DFT results

monoclinic Y2Ru2Ga3 (No. 12); DFT-r2SCAN; atomic volume: 19 Å³ per atom
triclinic TaV3Co4Ge4 (No. 2); DFT-r2SCAN; enthalpy of formation: -0.3 eV per atom
orthorhombic V2Mo (No. 69); DFT-r2SCAN; hyperbolic bandwidth: 0.00 eV; average interband dielectric loss factor ε″ over the 800–2500 nm band: 33
tetragonal CaMg12 (No. 139); r2SCAN+rVV10; enthalpy of formation: 0.0 eV per atom
tetragonal Am2Ti2O5S2 (No. 139); DFT-r2SCAN; Am 6d orbital occupancy per atom: 1.4; centroid of the occupied Am 6d PDOS (E_F = 0): -3.85 eV; Am 5f orbital occupancy per atom: 6.3; centroid of the occupied Am 5f PDOS (E_F = 0): -1.00 eV; Ti 3d orbital occupancy per atom: 2.0; centroid of the occupied Ti 3d PDOS (E_F = 0): -5.54 eV
monoclinic La8In (No. 12); DFT-r2SCAN; theoretical band gap: 0.0 eV
rhombohedral Hf2Fe3Co (No. 166); DFT-r2SCAN; first-neighbor distance r(Fe–Co): 2.47 Å; first-neighbor distance r(Hf–Fe): 2.89 Å
hexagonal CaCu4Ga6 (No. 187); DFT-r2SCAN; L* value: 87; CIELAB a*: 1; colour coordinate b*: 0.00; colour coordinate C* (CIELAB): 1
Sc2RuB6 (Pbam); DFT-r2SCAN; mean Bader atomic volume of scandium: 9.2 Å^3; mean Bader atomic volume of ruthenium: 14.2 Å^3; mean Bader atomic volume of boron: 8.9 Å^3
hexagonal Al5C3N(0001) covered by monoclinic Zn2V2O7(110); r2SCAN+rVV10; ideal work of separation: 1.23 J m⁻²; shortest distance across the interface: 1.85 Å; interface dipole barrier: 1.30 eV
hexagonal Ru2B3 (No. 194), under 15 GPa pressure; DFT-PBEsol; electronic DOS in a window of about ±0.2 eV centered on the Fermi energy: 0.187 states/eV per atom
orthorhombic HgPt3O6 (No. 65); AFQMC on cohesion (against r2SCAN); AFQMC correction to E_coh: -0.05 eV per atom